With r2SCAN, we obtain for an oxygen dopant on a nitrogen site (O_{N}) in Zr4N (Pm-3m, cubic) (1 out of 8) an energy of substitution of -2.16 eV. Calculations on Rb6MnCl8 (Fm-3m) with HSE06 yield a largest unsigned sphere-projected magnetic moment among manganese sites of 4.55 μB. With HSE06, we obtain for Ni2Ho5Te2 (Cmcm, orthorhombic) (treated as non-magnetic) (remark: 4f levels left out) a computed band gap of 0.00 eV. With r2SCAN + SOC, we obtain for Bi2Ba5O2 (C2/m, monoclinic) (remark: The undoped crystal's own electrons and holes change the coefficient by 10 μV/K or more up to 10¹⁹ per cm³ at 900 K, and the second set's often at heavier doping and lower temperature too. Those values hang on the gap, and on giving electrons and holes the same relaxation time. r2SCAN usually makes a gap too narrow. HSE06 gives these bands a gap of 1.11 eV) a 600 K thermoelectric power (TEP) without doping of -232 μV/K and a 900 K thermoelectric power (TEP) without doping of -242 μV/K. Calculations on RhRuTa6 (I4/mmm, tetragonal) with r2SCAN yield a plasma frequency of 4.73 eV, a v_F,rms of 5.29 ×10⁵ m/s, a ρ_0λ product of 12.9 ×10⁻¹⁶ Ω m², a lowest free-carrier plasma energy of 3.84 eV, a maximum plasma frequency of 5.12 eV and a figure of merit ρλ along the optimal transport axis of 11.1 ×10⁻¹⁶ Ω m². With r2SCAN, we obtain for the 119Sn nuclear gamma resonance (NGR) spectrum of SnPt4La2Sb3 (P-4m2, tetragonal) an isomer shift at Sn nuclei (CaSnO3 or SnO2 standard) of 1.85 mm/s, a QS(Sn) of 1.06 mm/s, a V_zz(Sn) of -12.7 ×10²¹ V/m² and a η of the EFG at Sn of 0.00. With r2SCAN+U and HSE06, we obtain for SnFeBi2O6 (P2_1/c, monoclinic) an ε(0) of 86.0. Calculations on Rh7Sc4Sb6 (Im-3m, cubic) with r2SCAN yield a D(E_F) of 0.51 per eV per atom. Calculations on Mn13Pd7Si (Imm2) with r2SCAN yield a bulk modulus of 115 GPa. Calculations on ZrLa4N5 (I4/m, tetragonal) with r2SCAN yield a formation enthalpy of -1.58 eV per atom. Calculations on Pd6MgY (P4/mmm, tetragonal) with r2SCAN yield a bulk modulus of 138 GPa. Calculations on TiFeNi14 (P4/mmm) with r2SCAN yield a Fermi-level DOS projected onto Ti 3d orbitals (per eV per Ti atom) of 0.47, a Fermi-level DOS projected onto Fe 3d orbitals (per eV per Fe atom) of 0.40 and a Fermi-level DOS projected onto Ni 3d orbitals (per eV per Ni atom) of 1.13. Calculations on the Mo0.5W0.5S2/PtTe2 vdW heterojunction with r2SCAN+rVV10 with HSE06 band edges (remark: this method failed a lab check: barrier for holes) yield a VBO (PtTe2 relative to Mo0.5W0.5S2) of 1.422 eV. Calculations on Ga2CO (R-3m, rhombohedral) with HSE06 yield a lowest q = 0 optical phonon frequency ν_opt (minus sign if imaginary) of 65.14 cm⁻¹. With r2SCAN, we obtain for Ga3Zn2Ba2 (C2/m, monoclinic) an average QTAIM charge of Ba of 1.18 e, an average QTAIM charge of Zn of -0.40 e and an average QTAIM charge of Ga of -0.52 e. Calculations on GaEr (Cmcm, orthorhombic) with r2SCAN yield a CIELAB lightness of 73, a CIE a* of -1, a CIELAB b* (+ yellow, − blue) of 7 and a chroma C* of 7. With r2SCAN, we obtain for AgAlGeS4 (I-4) (at 300 K) an a-axis lattice thermal conductivity of 2.4 W m-1 K-1, a lattice thermal conductivity along the b axis of 2.4 W m-1 K-1 and a c-axis phonon thermal conductivity k_ph of 2.5 W m-1 K-1. With r2SCAN+U, we obtain for CrNiMg30O32 (P4/mmm, tetragonal) an opposite-spin valence band edge below the VBM of 3.87 eV and an onset of opposite-spin states above the bottom of the conduction band of 0.70 eV. With PET-OMat-S (machine-learned potential), we obtain for Hf2Sc4CuAu (Pmmm) (2 + 2 superlattice) a formation enthalpy of -0.24 eV per atom. With r2SCAN + SOC, we obtain for electrons in Li2SiO3 (Cmc21) a Seebeck coefficient α for a doping density of 1e+18/cm³ at room temperature of -419 μV/K, a Seebeck coefficient α for a doping density of 1e+19/cm³ at room temperature of -227 μV/K and a Seebeck coefficient α for a doping density of 1e+20/cm³ at room temperature of -76 μV/K. With r2SCAN+U, we obtain for Cu3Ba2F10 (C2/m, monoclinic) a total magnetic moment per atom of 0.00 Bohr magnetons per atom. With r2SCAN+D4, we obtain for GeAs4Se4 (P-3m1, trigonal) a formation enthalpy of -0.07 eV per atom. Calculations on Cu3NiCo (Cm, monoclinic) with N12 yield a DOS near E_F (about ±0.4 eV) of 0.828 states/eV per atom, a spin polarization around the Fermi energy of -34.56 % and a highest spin moment of any atom of 1.429 μB. Calculations on InCu (P6_3/mmc, hexagonal) with HSE06 (remark: doubtful) yield a DOS near E_F (about ±0.4 eV) of 0.338 states/eV per atom.